Calculated properties

Mg6TiO8 in Fm-3m, cubic, uniaxial [001] strain of +0.75% by DFT-LDA => lowest q = 0 optical phonon frequency ν_opt (minus sign if imaginary) 194.0 1/cm
SrLaCo2N2 in P-4m2, tetragonal by HSE (remark: doubtful: a missing or small moment may come from starting with too little spin, or none) => lowest q = 0 optical phonon frequency ν_opt (minus sign if imaginary) 96.62 1/cm
Ag2BiGaO4 in P-3m1, trigonal by GGA-PBEsol => lowest q = 0 optical phonon frequency ν_opt (minus sign if imaginary) 24.37 1/cm
SrCa2F6 in P-31m, trigonal, +0.8% biaxial strain parallel to (0001) by GGA-PBEsol => lowest q = 0 optical phonon frequency ν_opt (minus sign if imaginary) 71.17 1/cm